Simulation summary

AgAlSiSe$_4$ [I$\bar{4}$], point defect v$_{Se}$; r2SCAN+rVV10 with HSE06 band edges; transition level above valence band (+2/0): 0.44 eV; transition level below conduction band (+2/0): 2.50 eV; transition level above valence band (0/-1): 1.82 eV; transition level below conduction band (0/-1): 1.12 eV; transition level above valence band (-1/-2): 2.49 eV; transition level below conduction band (-1/-2): 0.44 eV
magnesium ruthenium boride (MgRu$_2$B$_2$) [P4/mbm]; r²SCAN; mean Bader charge (Mg): 1.62 e; mean Bader charge (Ru): -0.46 e; mean Bader charge (B): -0.35 e
Zn$_6$S$_2$Te$_3$Se [P1]; optB86b-vdW; mean electron effective mass: 0.11 electron masses
barium copper tin antimonide (BaCuSnSb) [Cmcm]; HSE; formation energy: -0.58 eV per atom
C$_8$H$_{24}$Cl$_4$N$_2$Pb [Cmc2$_1$]; r2SCAN+rVV10; formation energy: -0.42 eV per atom
NiGeO$_3$ [R$\bar{3}$]; HSE; lowest optical phonon at the zone centre (negative if imaginary): 178.9 cm⁻¹
Y-Pd-Pt-Ga compound Y$_2$PdPt$_3$Ga$_4$ [P$\bar{4}$m2]; r²SCAN; mean Bader basin volume (Y): 15.6 Å³; mean Bader basin volume (Pd): 19.6 Å³; mean Bader basin volume (Pt): 25.1 Å³; mean Bader basin volume (Ga): 14.2 Å³
chromium tin sulfide (Cr$_2$Sn$_2$S$_5$) [Pc]; r2SCAN+rVV10; net magnetic moment: 0.00 μB per atom
HfZrO4 [Pc], Sr on Hf's site next to interstitial H, an ordered alloy; PBE0 (remark: the host may rearrange around Sr_Hf–H_i(+1)); transition level above valence band (+1/-1): 1.48 eV
hafnium vanadium sulfide (HfV$_2$S$_6$) [P$\bar{3}$1m]; HSE06+D3(BJ) (remark: doubtful: the run may have ended in a false, metastable or unconverged electronic or spin state); elastic constant C11: 85.21 GPa; elastic constant C12: 93.39 GPa; elastic constant C13: 10.95 GPa; elastic constant C33: 52.88 GPa; elastic constant C44: -99.62 GPa
cubic ZnS(100) deposited on monoclinic La$_2$Si$_2$O$_7$(011), coincidence cell 2; r2SCAN+rVV10 with HSE06 band edges; valence offset (film less substrate): 2.14 eV; conduction offset (film less substrate): -1.40 eV
Be$_4$PoTe$_3$ [P$\bar{4}$3m], point defect H$_{i}$; r2SCAN, against HSE06's band edges; defect's donor level, below the conduction-band bottom: 1.52 eV; defect's deepest level, from the nearer band edge: 0.72 eV; defect's acceptor level, above the valence-band top: 0.72 eV; formation energy of interstitial H⁺ at the valence-band top: 1.51 eV
scandium niobium iron carbide (Sc$_3$Nb$_4$FeC$_8$) [R$\bar{3}$m]; GGA-PBEsol; formation energy: -0.44 eV per atom
Y-Rh-Au compound Y$_2$RhAu [P4/mmm]; r²SCAN; plasma frequency: 6.04 eV; rms Fermi velocity: 7.59 ×10⁵ m/s; resistivity times mean free path: 10.5 ×10⁻¹⁶ Ω m²; lowest plasma frequency: 6.01 eV; highest plasma frequency: 6.05 eV; resistivity times mean free path along best axis: 10.3 ×10⁻¹⁶ Ω m²
4H SiC(10$\bar{1}$0) covered by tetragonal SnO$_2$(110); r2SCAN+rVV10; work of separation: 2.11 J/m²; shortest distance across: 1.49 Å; interface dipole: 0.856 eV
Cd3ZnSe4 [P-43m]; r2SCAN+rVV10 and r2SCAN; largest longitudinal e: 0.22 C/m²; largest longitudinal d: 4.3 pC/N; largest shear d: 7.5 pC/N; size of hydrostatic d: 0.0 pC/N; largest longitudinal g: 49.0 mV m/N; largest thickness coupling k2: 0.6 %